Computed values

Calculations on Sc2SiGeO7 (Cm) with MACE-MPA-0 (machine-learned potential) yield a formation energy of -3.02 eV per atom.
Calculations on Cs4Br2IClF4 (Amm2) with r2SCAN (remark: without LO-TO splitting) yield a highest zone-center phonon of 338 cm⁻¹.
Calculations on LaRhBi (P-62m) with r2SCAN yield a permittivity at 633 nm (ε1) of 12 and a permittivity at 633 nm (ε2) of 20.
With r2SCAN+rVV10, we obtain for orthorhombic ScGe(111) deposited on orthorhombic YF3(010) a shortest distance across of 2.11 Å and an interface dipole of 0.68 eV.
Calculations on PtPdCu6 (P4/mmm) with LDA yield a density of states within about 0.2 eV of the Fermi level of 0.394 states/eV per atom.
Calculations on BaPb2F6 (Immm) with r2SCAN yield a static dielectric constant of 27.2.
With r2SCAN+U, we obtain for Na2NiPdF8 (Cmmm) an energy above hull of 76 meV/atom and a density of 3.83 g/cm³.
With r2SCAN+rVV10 with HSE06 band edges, we obtain for interstitial Sb in zinc-blende indium monoantimonide (F-43m) a transition level above valence band (+1/0) of 0.19 eV and a transition level below conduction band (+1/0) of 0.18 eV.
With r2SCAN, we obtain for HfZrRh2Sb2 (R3m) a largest shear thickness coupling k2 of 0.6 %, a largest clamped film e31f of 0.31 C/m² and a largest harvesting figure of 0.52 GPa.
With r2SCAN, we obtain for Pd3Pt2Au4 (C2/m) an interband ε2 (0.5 eV) of 91, an interband ε2 (0.75 eV) of 66, an interband ε2 (1 eV) of 42, an interband ε2 (1.25 eV) of 30, an interband ε2 (1.5 eV) of 24 and an interband ε2 (2 eV) of 17.
Calculations on KYMo2O8 (Pbcn) with r2SCAN yield a bulk modulus of 35 GPa.
With r2SCAN, we obtain for Ni4Pd4Cu5 (I4/m) a states at the Fermi level of 0.70 per eV per atom.
Calculations on NbCo2Cu (Fm-3m) (-0.75% biaxial strain in the (001) plane) with SCAN yield a density of states within about 0.2 eV of the Fermi level of 0.316 states/eV per atom, a mean Fermi velocity of 3.330 10⁵ m/s, an energy relative to the unstrained cell of 0.652 meV/atom and a mean in-plane stress, positive in tension of -0.945 GPa.
Calculations on Ca3Rh2Zn3 (Cmcm) with r2SCAN yield a colour CIELAB (L*) of 79, a colour CIELAB (a*) of -1, a colour CIELAB (b*) of 1 and a colour CIELAB (C*) of 2.
Calculations on Sr2AlPaO6 (P21/c) with r2SCAN with spin–orbit coupling yield a valence spin splitting of 0.00 meV, a valence spin splitting coefficient α of 0.00 eV Å, a conduction spin splitting of 0.00 meV and a conduction spin splitting coefficient α of 0.00 eV Å.
Calculations on Mg2Co5CuB2 (Pbam) with r2SCAN yield a magnetic moment of 0.00 μB per atom.
Calculations on electrons in Ag2ZnGeSe4 (I-4) with r2SCAN with spin–orbit coupling (remark: The undoped crystal's own electrons and holes change the coefficient by 10 μV/K or more up to 10¹⁸ per cm³ at 900 K, and the second set's often at heavier doping and lower temperature too. Those values hang on the gap, and on giving electrons and holes the same relaxation time. r2SCAN usually makes a gap too narrow. HSE06 gives these bands a gap of 1.23 eV) yield a highest power factor over relaxation time (300 K) of 1.2 ×10¹⁰ W/(m K² s), a highest power factor over relaxation time (600 K) of 3.2 ×10¹⁰ W/(m K² s) and a highest power factor over relaxation time (900 K) of 7.8 ×10¹⁰ W/(m K² s).
With r2SCAN, we obtain for Li2NiP2S6 (P312) an energy above hull of 7 meV/atom, a cohesive energy of 3.68 eV/atom and a density of 2.63 g/cm³.
With HSE06, we obtain for Li2PbPH (Cmcm) (remark: doubtful: it includes the strain energy of another functional's geometry) a formation energy of -0.24 eV per atom.
Calculations on MgCo2In5 (P42/m) with r2SCAN yield a Curie temperature of 99 K, a mean field temperature of 121 K, a Curie Weiss temperature of 121 K and a magnon bandwidth of 169 meV.
With r2SCAN, we obtain for the (310) surface of Zr3NbO (Pm-3m) a surface energy of 1.92 J/m².
Calculations on Y4ZrRu2N (C2/c) with r2SCAN yield a bulk modulus of 97 GPa.
With PBE+D3, we obtain for MoSi2-type Hf2Cu (I4/mmm) a formation energy of -0.14 eV per atom.
Calculations on K2LiInAs2 (Cmce) with r2SCAN+rVV10 yield a rms displacement along one axis at 298 K (K) of 0.138 Å, a rms displacement along one axis at 298 K (Li) of 0.141 Å, a rms displacement along one axis at 298 K (In) of 0.103 Å and a rms displacement along one axis at 298 K (As) of 0.107 Å.